Calculated properties

formula & space group & method & result \\
\hline
silver copper tantalum sulfide Ag$_2$CuTaS$_4$ & Pmn2$_1$, #31 & r2SCAN & cell volume 346.7 Å³; number of atoms in the cell 16; volume per atom 21.67 Å³ \\
intermetallic TaPd$_6$Al & P4/mmm, #123 & PBEsol & cell volume (Z = 1) 116.8 Å³ \\
Ge3SSe3Te2 & P3m1 & r2SCAN+D3(BJ) & cell volume (9 atoms) 216.3 Å³ \\
titanium tantalum vanadium nitride Ti$_4$Ta$_3$VN$_4$ & I4mm, #107 & r2SCAN & cell volume 297.6 Å³; number of formula units Z 2 \\